When ScSi (111)/ZrS$_2$ (0001) is calculated with r2SCAN+rVV10 (remark: this method failed a lab check: work of separation), the separation work is 0.82 J m⁻².